With DFT (r2SCAN), we obtain for orthorhombic In3Ca2 (space group Fdd2) a unscreened plasma energy of free electrons of 3.18 eV, a least unscreened plasma energy over polarisations of 2.81 eV, a lowest plasmon of 11.13 eV, a plasmonic quality −ε1/ε2 at 633 nm of 0.67, a sunlight absorbed by an opaque piece of 35 % and a daylight through a 10 nm film of 27 %.
Calculations on a V_O center in bixbyite scandium oxide with hybrid DFT (HSE06) yield a zero phonon line (hole capture at charge +1) of 3.40 eV, a relaxation energy (hole capture at charge +1) of 1.16 eV, a mean phonon energy (hole capture at charge +1) of 59 meV, a lower bound on the Huang Rhys factor (hole capture at charge +1) of 19.7, a classical barrier to nonradiative capture (hole capture at charge +1) of 1.07 eV and an emission peak if radiative (hole capture at charge +1) of 2.24 eV.
With r²SCAN+rVV10, we obtain for a-Ge32Te24Se25S19 (remark: a learned potential made the glass; this method failed its lab check; its conductivities tend to be low) a Allen-Feldman thermal conductivity at 300 K of 0.137 W/(m K) and a thermal diffusivity at 300 K of 0.109 mm²/s.
With r²SCAN shifted to the HSE06 gap, we obtain for Ba2(C3O3N3)(OCN) (space group P-1) a refractive index at 589 nm (at 19° from c) of 1.61, a refractive index at 589 nm (at 52° from a) of 1.85 and a refractive index at 589 nm (at 31° from b) of 1.98.
With r²SCAN+rVV10, we obtain for a-(SiO2)0.503(MgO)0.24(Al2O3)0.093(ZrO2)0.164 (remark: a learned potential made the glass) a density of 3.08 g/cm³.
With hybrid DFT (HSE06), we obtain for B_Ga–V_Ga in cubic gallium arsenide (remark: B_Ga–v_Ga can rearrange into a lower defect; v_Ga can rearrange into a lower defect) a binding energy (positive if they attract) (Fermi level at the valence band's top) of 0.09 eV, a binding energy (positive if they attract) (Fermi level at mid-gap) of 0.09 eV, a binding energy (positive if they attract) (Fermi level at the conduction band's bottom) of 0.02 eV and a binding energy (positive if they attract) (between neutral defects) of 0.09 eV.
Calculations on tetragonal Nb2TiSb (space group P42/mmc) with DFT (r2SCAN) yield a states at Fermi level with spin-orbit coupling of 1.00 per eV per atom.
Calculations on monoclinic GaIn3N2As2 (space group Cm) ((010) in-plane biaxial strain of +1%) with DFT (r2SCAN) yield a lowest optical phonon at the zone centre (negative if imaginary) of 50.03 cm⁻¹.
Calculations on La2Pd4InP3 (space group P-4m2) with DFT (r2SCAN) yield a quadrupole coupling size (In) of 295 MHz and a highest NQR line (In) of 49.2 MHz.
With DFT (r2SCAN), we obtain for tetragonal VYSi (space group P4/nmm) a colour CIELAB (L*) of 75, a colour CIELAB (a*) of 1, a colour CIELAB (b*) of 1 and a colour CIELAB (C*) of 2.
Calculations on monoclinic Zn4CuAg (space group C2/m) with DFT (r2SCAN) yield a volume of 14.0 Å³/atom.
With DFT (r2SCAN), we obtain for monoclinic Sn5Ca4Ge2 (space group P2/m) a permittivity at 633 nm (ε1) of -7.6 and a permittivity at 633 nm (ε2) of 16.
With DFT (r2SCAN), we obtain for tetragonal FeMn2MgC (space group P4/mmm) a states at the Fermi level per eV per atom of its element (Mn 3d) of 0.49, a states at the Fermi level per eV per atom of its element (Fe 3d) of 0.89 and a states at the Fermi level per eV per atom of its element (C 2p) of 0.13.
Calculations on orthorhombic NbCaO3 (space group Pnma) (double counting: following, bands: r2scan, kelvin: 600) with r²SCAN+DMFT at 600 K yield a magnetic ions' share of the states at the poorer edge of the gap by DMFT, taken as 0 if there is no gap or a wide band sets it of 0.00 % and a quasiparticle weight by DMFT of 0.74.
Calculations on monoclinic V6Sr8O19 (space group C2) with hybrid DFT (HSE06) yield a sizes of the largest moments within atomic spheres (V) of 1.44 μB.
With r²SCAN with HSE06 band edges, we obtain for a F_O center in rhombohedral SmRbO2 (space group R-3m) (at the allowed chemical potentials that minimize its formation energy) (remark: further charges may be stable) a formation energy with Fermi level at valence band top (charge +1) of -2.64 eV.
Calculations on orthorhombic AmAgBaSe3 (space group Cmcm) with r²SCAN+rVV10 yield a resistivity times mean free path along worst axis of 161 ×10⁻¹⁶ Ω m² and a spin polarisation of current of 100 %.
Calculations on CsTl4Sb2 (space group Cmmm) with r²SCAN+rVV10 yield a resistivity times mean free path along worst axis of 50.7 ×10⁻¹⁶ Ω m².
Calculations on Pm-3m RuAl(100) on Pnma Mg2SiO4(100) with r²SCAN+rVV10 (remark: this method failed a lab check: work of separation) yield a work of separation of 1.77 J/m².
With hybrid DFT (HSE06), we obtain for HoScS3 (space group Pnma) an electronic permittivity of 6.72, a refractive index of 2.59, a birefringence of 0.073, a reflectance below the gap of 0.197 and an electronic polarisability of 16.5 Å³ per formula unit.
With MACE-MPA-0 (machine-learned potential), we obtain for orthorhombic Cu3Ba2O5 (space group Cmmm) a bulk modulus of 90 GPa.
Calculations on cubic IrTi3N (space group Pm-3m) with r²SCAN-L yield a calculated band gap of 0.00 eV.
Calculations on orthorhombic AgFr2F4 (space group Cmce) with DFT (r2SCAN) yield an electron density of states mass of 8.4 m_e, an effective density of conduction states at 300 K of 6.1e+20 per cm³, a distance to the next conduction band of its spin of 0.00 eV, a distance to the conduction bottom of the other spin of 2.99 eV, a hole mass of 1.5 m_e and a hole density of states mass of 1.8 m_e.
With DFT (r2SCAN), we obtain for a (001) slab of monoclinic Mo2Sm2C3 (space group C2/m) a work function of 2.55 eV.
With r²SCAN+rVV10, we obtain for F-43m CdSe(110) on Imma Zn2SnO4(100) [spinel (110)], fit 2 a work of separation of 0.929 J/m², a shortest distance across of 2.18 Å and an interface dipole of -0.0442 eV.
With r²SCAN+rVV10, we obtain for orthorhombic Fe3Al2Si4(001) grown on orthorhombic MoO3(100) a shortest distance across of 1.75 Å and an interface dipole of -2.54 eV.
Calculations on orthorhombic RhV3 (space group Cmcm) with DFT (r2SCAN) yield an interband ε2 (3 eV) of 24 and an interband ε2 (5 eV) of 11.
Calculations on rhombohedral GaNi16Ca2 (space group R3m) with DFT (r2SCAN) yield a net moment of 0.43 μB/atom.
Calculations on C10H5F3N4S (space group P-1) with r²SCAN+rVV10 shifted to the HSE06 gap yield a refractive index at 589 nm (at 36° from b) of 1.53, a refractive index at 589 nm (at 43° from a) of 2.01 and a refractive index at 589 nm (at 31° from c) of 2.51.
With DFT (r2SCAN), we obtain for tetragonal AlRhSc2 (space group P4/mmm) a mean interband ε2 from 800 to 2500 nm of 19.
Calculations on triclinic C22H12Cl2N2O (space group P-1) with r²SCAN+rVV10 yield an energy above hull of 320 meV/atom, a cohesive energy of 5.45 eV/atom and a density of 1.53 g/cm³.
With HSE06, on the structure from r²SCAN, of the electrons alone, at long wavelengths, we obtain for orthorhombic gadolinium aluminate a birefringence of 0.028 and a refractive index of 1.981.